Q: What does r2SCAN+rVV10 give for TcTa [Pm$\bar{3}$m, no. 221]?
A: The interfacial adhesion work with MgO(001) computed using r2SCAN+rVV10 is 1.27 J/m2.